DFT results

Formula & Space group & Method & Colour CIELAB (L*) & Colour CIELAB (a*) & Colour CIELAB (b*) & Colour CIELAB (C*) \\
\hline
Ti2NbPd & P4/mmm & DFT (r2SCAN) & 86 & -3 & 11 & 11 \\